- AlInZnF6 (Imma, No. 74), positive charge carriers (holes): r2SCAN with spin–orbit coupling (remark: The holes are so heavy that they may hop rather than move in bands, which the calculation assumes) thermoelectric power at 300 K and a carrier density of 1e+18 cm⁻³ 774 uV/K, thermoelectric power at 300 K and a carrier density of 1e+19 cm⁻³ 575 uV/K, thermoelectric power at 300 K and a carrier density of 1e+20 cm⁻³ 377 uV/K, thermoelectric power at 300 K and a carrier density of 1e+21 cm⁻³ 175 uV/K
- yttrium oxide iodide (R-3m, No. 166), under biaxial strain of +2.4% in the (0001) plane: r2SCAN+D3(BJ) calculated E_g 2.77 eV
- La2NiIr3Al4 (P-4m2): r²SCAN imaginary part of the dielectric constant due to interband transitions at 0.5 eV 67, imaginary part of the dielectric constant due to interband transitions at 0.75 eV 45, imaginary part of the dielectric constant due to interband transitions at 1 eV 30, imaginary part of the dielectric constant due to interband transitions at 1.25 eV 22, imaginary part of the dielectric constant due to interband transitions at 1.5 eV 22, imaginary part of the dielectric constant due to interband transitions at 2 eV 18
- MnBr2Cl (Pnna, No. 52): r2SCAN+U+rVV10 per-atom electron population of the occupied Mn(3d) states 5.1, mean energy of the filled manganese 3d states measured from the Fermi level -4.03 eV, per-atom electron population of the occupied Br(4p) states 5.3, mean energy of the filled bromine 4p states measured from the Fermi level -2.29 eV, per-atom electron population of the occupied Cl(3p) states 5.5, mean energy of the filled chlorine 3p states measured from the Fermi level -2.48 eV
- Ca4Mn3O15B3C (P63, No. 173): r2SCAN+U electron effective mass in the ab plane 7.4 m_e, conduction-band effective mass along c 2.0 m_e
- 4H-carborundum, H_i–Al_Si complex: HSE total magnetization for charge state q = 0 0 Bohr magnetons, total magnetization for charge state q = -2 0 Bohr magnetons
- CrVNb6 (I4/mmm, No. 139): r²SCAN imaginary part of the dielectric constant due to interband transitions at 0.5 eV 150, imaginary part of the dielectric constant due to interband transitions at 0.75 eV 91, imaginary part of the dielectric constant due to interband transitions at 1 eV 49, imaginary part of the dielectric constant due to interband transitions at 1.25 eV 35, imaginary part of the dielectric constant due to interband transitions at 1.5 eV 32, imaginary part of the dielectric constant due to interband transitions at 2 eV 26
- UBr3F (C2/m): r2SCAN+D4 sliding barrier ΔE_slide 3.54 meV Å⁻², interlayer slip barrier (harder-to-shear interface if there are two) 3.54 meV Å⁻²
- L21 AlRh2Mn, (110) surface plane, 4.2 Å thick layer: HISS workfunction 4.58 eV
- AuTi2Zr (P42/mmc, No. 131): r²SCAN calculated band gap with SOC 0.00 eV
- Ti4ZrS8 (R-3m, No. 166): r²SCAN plasma frequency 2.84 eV, RMS Fermi velocity 3.32 ×10⁵ m/s, ρλ 23.0 ×10⁻¹⁶ Ω m², minimum plasma frequency 2.10 eV, plasma frequency along the direction where it is highest 3.14 eV, ρ × λ (best axis) 18.9 ×10⁻¹⁶ Ω m²
- SiAs4Se8 (F-43m, No. 216), positive charge carriers (holes): r2SCAN with spin–orbit coupling (remark: The undoped crystal's own electrons and holes change the coefficient by 10 μV/K or more up to 10¹⁸ per cm³ at 600 K and up to 10¹⁹ at 900 K, and the second set's often at heavier doping and lower temperature too. Those values, of which some even have their sign reversed, hang on the gap, and on giving electrons and holes the same relaxation time. r2SCAN usually makes a gap too narrow. HSE06 gives these bands a gap of 0.98 eV) thermoelectric power at 900 K and a carrier density of 1e+18 cm⁻³ -62 uV/K, thermoelectric power at 900 K and a carrier density of 1e+19 cm⁻³ 413 uV/K, thermoelectric power at 900 K and a carrier density of 1e+20 cm⁻³ 322 uV/K, thermoelectric power at 900 K and a carrier density of 1e+21 cm⁻³ 134 uV/K